r2SCAN+rVV10 predicts that C6H6AgN3O5 [P-1] has a closest Ag–O contact distance of 2.20 angstrom. r2SCAN predicts that intermetallic Sc$_2$RuZn [P4/mmm, no. 123] has a closest Sc–Ru contact distance of 2.77 angstrom and a closest Sc–Zn contact distance of 2.90 angstrom. r2SCAN+rVV10 gives CH$_5$NaO$_6$P$_2$ [P2$_1$/c, no. 14] a closest H–O contact distance of 1.02 angstrom, a closest H–C contact distance of 1.09 angstrom, a closest P–O contact distance of 1.50 angstrom and a closest Na–O contact distance of 2.29 angstrom. r2SCAN+rVV10 predicts that palladium gold fluoride (PdAuF$_6$) [P2$_1$/c, no. 14] has a closest Pd–F contact distance of 1.91 angstrom and a closest Au–F contact distance of 2.08 angstrom. r2SCAN+rVV10 gives K$_2$MgGeSe$_4$ [I$\bar{4}$2m, no. 121] a closest Ge–Se contact distance of 2.38 angstrom, a closest Mg–Se contact distance of 2.60 angstrom and a d$_{NN}$(K–K) of 3.32 angstrom. r2SCAN predicts that intermetallic CaAuSn [Pnma, no. 62] has a closest Au–Sn contact distance of 2.74 angstrom, a closest Ca–Au contact distance of 3.16 angstrom and a closest Ca–Sn contact distance of 3.25 angstrom. r2SCAN gives Ti3Ni3PdAs4 [Pm] a closest Ni–As contact distance of 2.31 angstrom, a closest Pd–As contact distance of 2.45 angstrom and a closest Ti–As contact distance of 2.51 angstrom. r2SCAN+rVV10 gives PtGeSeS2 [C2/m] a closest Ge–S contact distance of 2.24 angstrom, a closest Pt–S contact distance of 2.33 angstrom and a closest Ge–Se contact distance of 2.39 angstrom. r2SCAN predicts that ZrTiSbP [P63mc] has a closest Ti–P contact distance of 2.47 angstrom, a closest Zr–P contact distance of 2.59 angstrom and a closest Ti–Sb contact distance of 2.82 angstrom. r2SCAN predicts that intermetallic Pd$_2$Cu$_2$Ag$_7$ [C2/m, no. 12] has a d$_{NN}$(Cu–Cu) of 2.60 angstrom, a closest Pd–Cu contact distance of 2.61 angstrom, a closest Cu–Ag contact distance of 2.64 angstrom and a d$_{NN}$(Ag–Ag) of 2.70 angstrom. r2SCAN predicts that MgNiIn4 [I4/mcm] has a closest Mg–Ni contact distance of 2.76 angstrom and a closest Ni–In contact distance of 2.82 angstrom. r2SCAN+U predicts that NaLi$_2$Ni(CO$_3$)(PO$_4$) [P2$_1$, no. 4] has a closest C–O contact distance of 1.28 angstrom, a closest P–O contact distance of 1.53 angstrom, a closest Li–O contact distance of 1.93 angstrom, a closest Ni–O contact distance of 2.02 angstrom and a closest Na–O contact distance of 2.30 angstrom. r2SCAN gives calcium lanthanum aluminum oxide (Ca$_2$LaAlO) [P4/mmm, no. 123] a closest Ca–O contact distance of 2.41 angstrom, a closest La–O contact distance of 2.54 angstrom and a closest La–Al contact distance of 3.41 angstrom. r2SCAN gives monoclinic cerium disulfide a d$_{NN}$(S–S) of 2.13 angstrom and a closest Ce–S contact distance of 2.86 angstrom. r2SCAN+rVV10 gives Te [R-3] a d$_{NN}$(Te–Te) of 2.86 angstrom. r2SCAN predicts that intermetallic LaPt$_2$Zn$_2$ [P4/mmm, no. 123] has a closest Pt–Zn contact distance of 2.56 angstrom and a closest La–Pt contact distance of 3.23 angstrom. r2SCAN+rVV10 predicts that C$_{13}$H$_{11}$BrO$_2$S [P$\bar{1}$, no. 2] has a closest C–H contact distance of 1.08 angstrom, a closest C–O contact distance of 1.35 angstrom, a d$_{NN}$(C–C) of 1.38 angstrom, a closest O–S contact distance of 1.49 angstrom and a closest C–Br contact distance of 1.90 angstrom. r2SCAN+rVV10 gives rubidium yttrium protactinium telluride (Rb$_3$Y$_2$PaTe$_6$) [C2/m, no. 12] a closest Y–Te contact distance of 3.11 angstrom, a closest Pa–Te contact distance of 3.15 angstrom and a closest Rb–Te contact distance of 3.59 angstrom. r2SCAN+rVV10 gives KAgSe [P63/mmc] a closest Ag–Se contact distance of 2.61 angstrom and a closest K–Ag contact distance of 3.44 angstrom. r2SCAN predicts that GdTiO$_3$Cl [C2/m, no. 12] has a closest Ti–O contact distance of 1.84 angstrom, a closest Gd–O contact distance of 2.19 angstrom and a closest Gd–Cl contact distance of 2.90 angstrom. r2SCAN+rVV10 predicts that niobium platinum telluride (Nb$_2$PtTe$_6$) [C2/m, no. 12] has a closest Pt–Te contact distance of 2.62 angstrom and a closest Nb–Te contact distance of 2.81 angstrom. r2SCAN predicts that Y2Pt4AuGa3 [P-4m2] has a closest Pt–Ga contact distance of 2.42 angstrom, a closest Pt–Au contact distance of 2.74 angstrom and a closest Y–Pt contact distance of 2.99 angstrom. r2SCAN predicts that intermetallic La$_2$IrPdAu [P4/nmm, no. 129] has a closest La–Ir contact distance of 2.71 angstrom and a closest Pd–Au contact distance of 2.81 angstrom. r2SCAN+rVV10 predicts that Rb$_2$I$_2$Br$_5$ [P1, no. 1] has a closest I–Br contact distance of 2.67 angstrom and a closest Rb–Br contact distance of 3.37 angstrom.